Computed values

Nd2Ir (Pnma), (001) surface, slab: large
functional: r2SCAN
r²SCAN ΔE_ads(H): -0.74 eV
adsorption energy of CO calculated with the r²SCAN functional: -1.96 eV
ΔE(H*) − ΔE(CO*) computed with r2SCAN: 1.22 eV

Ni6Zn2Ga3Al (P3m1), slab: large
functional: r2SCAN
r²SCAN ΔE_ads(H): -0.57 eV
adsorption energy of CH3 calculated with the r²SCAN functional: 0.69 eV
ΔE(H*) − ΔE(CH3*) computed with r2SCAN: -1.26 eV